Task: estimate the r²SCAN result for Ca2Ni2Ge (C2/c, #15).
Answer: Re εr at 633 nm wavelength -2.6 and ε″(633 nm) 15

Task: estimate the r2SCAN+rVV10 result for C6H16MgO8 (P21/c).
Answer: elastic stiffness C11 39.2 GPa, elastic stiffness C12 11.1 GPa, elastic stiffness C13 21.2 GPa, elastic stiffness C22 31.7 GPa, elastic stiffness C23 29.9 GPa and elastic stiffness C33 99.1 GPa

Task: estimate the r2SCAN+rVV10 result for cubic MgPd(110)/rhombohedral KPrO2(10-14).
Answer: shortest interfacial contact distance 2.01 Å and potential step due to the interface dipole 2.22 eV

Task: estimate the r²SCAN result for Y2CoIrB2N2 (P-4m2).
Answer: asymmetry parameter η of the B EFG tensor 0.53 and Vzz(N) 0.32 ×10²¹ V/m²

Q: What does r²SCAN give for Fe3Ir (P2/m, #10)?
A: The atomic volume is 12.8 Å^3/atom.

Task: estimate the GGA-PBEsol result for Ba5AsP7 (Cm, #8).
Answer: ΔHf -0.85 eV per atom

Q: What does r2SCAN shifted to the HSE06 gap give for SnP2N4 (Cmm2)?
A: The long-wavelength refractive index is 2.21, the high-frequency relative permittivity is 4.86, the optical constant n at 589 nm is 2.29, the zero-frequency electronic birefringence Δn(0) is 0.037, the birefringence at 589 nm is 0.048 and the Abbe number Vd is 18.

Task: estimate the r²SCAN result for CrMn2Zn (P4/mmm).
Answer: interband contribution to ε2 at 3 eV 13 and interband contribution to ε2 at 5 eV 7.9

Q: What does r²SCAN give for Ba2ZnV2O8 (P21/c, #14)?
A: The K/μ is 2.34, the longitudinal sound velocity vL is 4.67 km/s, the shear wave velocity is 2.44 km/s, the Debye velocity is 2.73 km/s, the θ_Debye is 328 K and the minimal lattice thermal conductivity (k_min) is 0.86 W/m-K.

Task: estimate the r²SCAN result for CuNbO3 (P21/c).
Answer: one-dimensional r.m.s. amplitude of vibration of copper atoms at 298 K 0.117 Å, one-dimensional r.m.s. amplitude of vibration of niobium atoms at 298 K 0.069 Å and one-dimensional r.m.s. amplitude of vibration of oxygen atoms at 298 K 0.087 Å

Q: What does r2SCAN with HSE06 band edges give for nitrogen incorporated on the oxygen sublattice in Al2MoO6 (P42/mnm, #136) (8j site at (0.3, 0.3, 0.33))?
A: The zero-phonon line (ZPL) for electron capture at q = 0 is 1.18 eV, the E_rel (e⁻ capture at q = 0) is 1.23 eV, the ⟨ħω⟩ (e⁻ capture, initial q = 0) is 70 meV, the lower bound on the electron–phonon coupling strength (Huang–Rhys S) for electron capture at defect charge 0 is 17.7 and the classical electron capture barrier for charge state 0 is 0.00 eV.

Task: estimate the LDA result for TiPtIn (P63/mmc).
Answer: atomic volume 16.6 Å^3/atom

Q: What does r²SCAN give for S on O's site next to interstitial N in monoclinic HfO2 (P21/c) (remark: S_O–N_i(+5) can rearrange into a lower defect; S_O–N_i(+5) may not be converged; S_O–N_i(+3) can rearrange into a lower defect; S_O–N_i can rearrange into a lower defect; a level of S_O–N_i may be missing)?
A: The (5+/3+) transition level above the valence band is 0.34 eV.

Task: estimate the r²SCAN result for Nb2CrMn (Fm-3m).
Answer: saturation magnetic polarisation Js 0.14 T and spin polarisation at the Fermi level -56 %

Task: estimate the r2SCAN+rVV10 result for ZrO2–La2O3–SiO2–HfO2 glass (41.4 mol% ZrO2, 14.9 mol% La2O3, 29.9 mol% SiO2, 13.8 mol% HfO2) (remark: a learned potential made the glass).
Answer: mass per unit volume 5.48 g/cm³

Q: What does r²SCAN give for LaRhCuSi2 (I-4m2)?
A: The nearest-neighbour Cu–Si distance is 2.43 Å, the nearest-neighbour Rh–Si distance is 2.43 Å and the nearest-neighbour La–Si distance is 3.21 Å.

Task: estimate the r2SCAN+rVV10 with HSE06 band edges result for the stannite Cu2CdGeTe4(001)/rock-salt MgO(100) interface.
Answer: valence band offset of Cu2CdGeTe4 with respect to MgO 2.04 eV and conduction band offset of Cu2CdGeTe4 with respect to MgO -4.13 eV

Task: estimate the B3LYP result for Pb4Mg2Se5Te (P-3m1, #164).
Answer: atomic volume 28.8 Å^3/atom

Q: What does r²SCAN give for TiFeCo2Ir2Al2 (P-4m2, #115)?
A: The DOS(EF) is 0.19 per eV per atom.

Q: What does GW (G0W0 from HSE06) give for SbGa3Se6 (P21/m, #11)?
A: The calculated lowest direct band-gap energy E_dir is 1.829 eV.

Q: What does r²SCAN give for BeInAlS4 (I-4, #82)?
A: The ΔHf is -1.07 eV per atom.

Q: What does HSE06 give for yttrium oxide (Y2O3) (R-3, #148)?
A: The calculated smallest direct gap is 5.72 eV.
In experiments on Y2O3 (Ia-3), the band gap is 5.6 eV (approximate).

Q: What does r²SCAN give for CaZnHf2N4 (R3m, #160)?
A: The theoretical density is 8.55 g/cm³, the energy above the convex hull of competing phases is 23 meV atom⁻¹ and the crystal binding energy relative to isolated atoms is 5.90 eV per atom.

Q: What does r2SCAN with the coupling to phonons give for LiSc3Ru2 (P4/mmm, #123)?
A: The linear specific heat coefficient γel (r2SCAN, incl. any SOC correction) is 8.67 mJ/(mol K²).